First-principles data

With mBJ, we obtain for Ca2PI (R-3m) (-0.8% biaxial strain in the (11-20) plane) a m$_{h}$* (harmonic average over directions) of 0.935 mₑ.
Calculations on Sr$_{4}$Lu$_{6}$O$_{13}$ (P2$_{1}$/m, no. 11) with r²SCANh yield a theoretical lowest direct bandgap of 4.81 eV, a theoretical density of 8.16 g cm⁻³ and an energy relative to competing phases of 26 meV atom⁻¹.
With PBE0@PBE, we obtain for MgO (magnesia) (P6$_{3}$/mmc, no. 194) a theoretical energy gap of 4.73 eV. When MgO (magnesia, Fm-3m) is measured, the band gap is 7.8 eV.
With GGA-PBEsol, we obtain for Li$_{2}$CaTa$_{2}$O$_{7}$ (I4/mmm, no. 139) a m$_{h}$* (harmonic average over directions) of 1.577 mₑ.
With PBEsol+DMFT at 600 K with a fixed double counting, we obtain for Mn$_{3}$Co$_{6}$Sn$_{2}$As (I4/mmm, no. 139) (double counting: fixed, kelvin: 600) a magnetic-ion PDOS normalized to the total DOS at the poorer DMFT gap edge (0 when the gap is absent or determined by a wide band) of 0.0 %.
Calculations on Co$_{3}$Ga (Pm$\bar{3}$m, no. 221) with r²SCAN yield a magnetic moment of 1.25 μB per atom.
With VASP (PBEsol with hybrid band edges), we obtain for GaSb:Be ([Be] = 10^18.87 cm⁻³, growth temperature 400 °C, anion share 0.8) a log₁₀ of the valence-band hole concentration in cm⁻³ of 18.87, a log₁₀ of the charge carried by compensating defects in e per cm³ of 13.21, a log10 of the solubility limit in cm⁻³ of 19.50 and a supersaturation expressed as a chemical potential difference of -0.189 eV.
Calculations on Rb$_{6}$(TeO$_{3}$)TeF$_{2}$ (R3m, no. 160) with r²SCAN yield a theoretical density of 3.93 g cm⁻³, an energy relative to competing phases of 29 meV atom⁻¹ and an energy of cohesion of 3.38 eV per atom.
Calculations on KLaS$_{2}$ (potassium lanthanum sulfide) (R$\bar{3}$m, no. 166) ((0001) plane strained biaxially by +4.5%) with DFT-LDA yield a strain energy per atom of 31.64 meV atom⁻¹ and a ⟨σ$_{∥}$⟩ (tension positive) of 3.960 GPa.
Calculations on Sr2HoBiO6 (P21/c) with GGA-PBE yield a theoretical density of 7.06 g cm⁻³ and an energy relative to competing phases of -49 meV atom⁻¹.
With r²SCAN, we obtain for NaZrTe2 (R-3m) a magnetic moment of 0.08 μB per atom.
With DFT-LDA, we obtain for Ca$_{3}$SbCl$_{3}$ (Pm$\bar{3}$m, no. 221) a single-crystal elastic constant C44 of 17.36 GPa, a Voigt-Reuss-Hill Poisson ratio ν$_{VRH}$ of 0.235, a longitudinal sound velocity v$_{l}$ (polycrystalline) of 4.966 km s⁻¹, a speed of sound (shear waves, polycrystal) of 2.922 km s⁻¹ and a θ$_{D}$^el of 317.4 K.
With r²SCAN+rVV10, we obtain for Sr4Ag2C6Se5 (P-1) a theoretical density of 4.89 g cm⁻³, an energy relative to competing phases of 51 meV atom⁻¹, an energy of cohesion of 5.44 eV per atom and a DOS(E$_{F}$) of 0.01 per eV per atom.
With GGA-PBEsol, we obtain for ScAlGaN3 (P3m1) an effective mass of electrons of 0.46 mₑ.
Calculations on a 2D slab of Sb2SSeTe (R3m) (number of layers: 3) with DFT-LDA yield an energy of cleavage of 0.29 J/m2.
Calculations on an isolated sheet of alpha-germanium monoselenide (Pnma, no. 62) (4-layer slab) with rev-vdW-DF2 (remark: doubtful) yield an energy of cleavage of 0.45 J/m2.
With HSE, we obtain for YNbO$_{4}$ (yttrium orthoniobate) (P2/c, no. 13) an ε$_{∞}$ of 4.27, a min. optical phonon freq. (Γ point) of 137 cm-1 and a highest Γ-point phonon frequency including LO–TO splitting of 862 cm-1.
With r²SCAN, we obtain for AgNi (P3m1) (remark: doubtful: it includes the strain energy of another functional's geometry) a formation energy per atom of 0.23 eV per atom.
Calculations on InGaO$_{2}$ (R$\bar{3}$m, no. 166) with GGA-PBEsol yield a single-crystal elastic constant C44 of 47.55 GPa, a Voigt-Reuss-Hill Poisson ratio ν$_{VRH}$ of 0.280, a longitudinal sound velocity v$_{l}$ (polycrystalline) of 5.870 km s⁻¹, a speed of sound (shear waves, polycrystal) of 3.244 km s⁻¹ and a θ$_{D}$^el of 461.5 K.
Calculations on anti-CdI2-type dititanium monoxide with r²SCAN+rVV10 yield a magnetic moment of 0.00 μB per atom.
With r²SCAN, we obtain for ThPdPb (P-62m) an elastic shear modulus of 33 GPa and an E of 89 GPa.
With r²SCAN+rVV10, we obtain for Cs2NaSbF6 (Fm-3m) a theoretical density of 4.78 g cm⁻³, an energy relative to competing phases of 60 meV atom⁻¹ and an energy of cohesion of 3.93 eV per atom.
With r²SCAN, we obtain for Mn$_{2}$Co$_{5}$As (P4/mmm, no. 123) a formation energy per atom of -0.14 eV per atom.
With r²SCAN, we obtain for K$_{2}$Li$_{4}$Te$_{3}$ (I4/mmm, no. 139) a theoretical density of 3.26 g cm⁻³ and an energy of cohesion of 2.88 eV per atom.